Q: What does DFT-r2SCAN give for a dilute Li solute in CoNiSi$_{4}$ (R-3m)?
A: The enthalpy of solution of Li is 0.28 eV, the enthalpy of solution of Li at saturation is 0.65 eV and the change in crystal volume on incorporating a single lithium impurity is 1.8 Å3.

Task: estimate the r²SCAN+rVV10 result for Ge$_{31}$In$_{18}$S$_{41}$Te$_{10}$ glass (remark: a learned potential made the glass; this method failed its lab check; its conductivities tend to be low).
Answer: Allen–Feldman κ at 100 K 0.190 W/m·K, Allen–Feldman κ at 150 K 0.209 W/m·K, Allen–Feldman κ at 200 K 0.217 W/m·K, Allen–Feldman κ at 250 K 0.222 W/m·K, Allen–Feldman κ at 400 K 0.228 W/m·K and Allen–Feldman κ at 500 K 0.229 W/m·K

Task: estimate the DFT-r2SCAN result for ordered Sr$_{0.5}$Ca$_{0.5}$Au$_{3}$ (Pm-3).
Answer: average Bader volume of Sr 15.6 Å3, average Bader volume of Ca 12.4 Å3 and average Bader volume of Au 23.7 Å3

Task: estimate the rev-vdW-DF2 result for BiI2 (C2/m).
Answer: atomic volume 41.1 Å³ per atom

Task: estimate the DFT-r2SCAN result for Th2Tl (I4/mcm).
Answer: formation energy per atom -0.17 eV/atom

Q: What does r²SCAN+rVV10 give for C8H13NO5S (Cmc21)?
A: The electron effective mass m* is 5.70 m_e.

Task: estimate the HSE06 + SOC result for Ag2CdSiTeS3 (Cm).
Answer: undoped conductivity σ divided by scattering time τ at 900 K 0.00064 ×10¹⁸ per Ω m s

Task: estimate the r²SCAN+U result for double perovskite Ca$_{2}$CoO$_{6}$W.
Answer: electric field gradient V$_{zz}$ at Ca -2.17 ×10²¹ V/m², EFG asymmetry parameter η at the Ca site 0.29, Ca quadrupolar coupling magnitude 2.14 MHz, highest Ca NQR frequency 0.456 MHz, electric field gradient V$_{zz}$ at Co 10.0 ×10²¹ V/m² and EFG asymmetry parameter η at the Co site 0.31